Crystal; Space group; Method; Remark; Result
Tl₂AgScI₆; No. 225; r²SCAN; -; "volume of the unit cell 1589 Å³; number of formula units Z 4"
Ta₅Nb₆Rh; No. 65; r²SCAN; -; cell volume V (24 atoms) 422.2 Å³
AuCu₃As₂; No. 115; WC; -; "unit cell volume 91.86 Å³; number of formula units Z 1"
La₂AsN; No. 123; MACE-MPA-0 (machine-learned potential); -; "conventional cell volume 97.88 Å³; number of formula units Z 1; volume per atom 24.47 Å³"
Fe₅Ni₃; No. 65; r²SCAN; -; "unit-cell volume (16 atoms) 182.2 Å³; volume per atom 11.39 Å³"
La₂PuB₆C₃; No. 166; PET-OMat-S (machine-learned potential); not the ground state; "unit cell volume (hexagonal axes) 446.3 Å³; number of formula units Z 3; volume per atom 12.40 Å³"
2H-LiNbS₂; No. 194; r²SCAN; -; "cell volume (8 atoms) 126.8 Å³; volume per atom 15.85 Å³"
MnGeO3; Pbca; SCAN; -; unit-cell volume (80 atoms) 972.8 Å³
PtMoS₄; No. 164; optB88-vdW; -; conventional cell volume (6 atoms) 114.4 Å³
Pd₂Zn; No. 62; PET-OMat-S (machine-learned potential); -; volume of the conventional unit cell (12 atoms) 177.8 Å³
InAs; P63/mmc; r²SCAN-L; -; "cell volume 94.35 Å³; number of formula units Z 2; volume per atom 23.59 Å³"
NaAuC₂; No. 187; GGA-PBEsol; -; "cell volume V 86.36 Å³; number of atoms in the cell 4"
Hf₆Nb₂MoIn₃; No. 65; r²SCAN; -; unit-cell volume (24 atoms) 493.7 Å³
KLiB₂O₄; No. 82; r²SCAN+D3(BJ)-ATM; -; "conventional cell volume 143.7 Å³; number of atoms in the cell 16"
Ag₂PdPt₃S₈; No. 10; r²SCAN; -; volume of the unit cell (14 atoms) 271.9 Å³
Rb2Cr2O7; C2/c; r²SCAN; -; unit-cell volume (44 atoms) 780.6 Å³
Mg6PdPt; R-3m; r²SCAN; -; "cell volume V (hexagonal axes) 423.6 Å³; number of atoms in the cell 24"
Mn₂ZrO₄; No. 91; r²SCAN+U; -; cell volume (28 atoms) 357.6 Å³
Ar₃Rb₂K₄Te₃; No. 139; r²SCAN; -; "cell volume 905.3 Å³; number of atoms in the cell 24; volume per atom 37.72 Å³"
Ru₂Rh₃; No. 166; r²SCAN; -; cell volume V (hexagonal axes, Z = 3) 204.8 Å³
rock-salt calcium telluride; No. 225; DFT-LDA; -; unit cell volume (Z = 4) 240.1 Å³
Ti₅Mn₄In; No. 123; r²SCAN; -; conventional cell volume (Z = 1) 147.1 Å³
KBr₂; No. 139; r²SCAN+rVV10; -; "volume of the conventional unit cell (12 atoms) 420.0 Å³; volume per atom 35.00 Å³"
PtCl₃I; No. 12; HSE06+D3(BJ); doubtful; "conventional cell volume 486.0 Å³; number of atoms in the cell 20"
V₆WMo; No. 38; r²SCAN; -; "unit cell volume 221.5 Å³; number of formula units Z 2"
Ti5GeSi2; Cmcm; r²SCAN; -; unit cell volume (Z = 4) 497.9 Å³
Li₂CaGe; No. 225; GGA-PBEsol; -; "unit cell volume 280.2 Å³; number of formula units Z 4"
PtPb₂; No. 225; MACE-MPA-0 (machine-learned potential); -; volume of the conventional unit cell (12 atoms) 319.9 Å³
Pb₃FeNb₂O₉; No. 164; GGA-PBEsol; -; "volume of the conventional unit cell (Z = 1) 193.1 Å³; volume per atom 12.87 Å³"
BeW₂O₇; No. 5; r²SCAN; -; "unit cell volume 286.4 Å³; number of atoms in the cell 20"
SrAg₂GaSi; No. 5; GGA-PBEsol; doubtful: it relaxed to a cell whose proportions differ from the given one's by over 8%; unit cell volume (10 atoms) 206.7 Å³
BaInAlTe₄; No. 125; PET-MAD-S 1.6 (machine-learned potential); -; cell volume (Z = 2) 531.3 Å³